DFT results

compound & space group & system & method & volume [Å³ per atom] \\
\hline
Ag$_{2}$F$_{5}$Sc & Immm, No. 71 & at 1.5 GPa & DFT (PBEsol) & 13.9 \\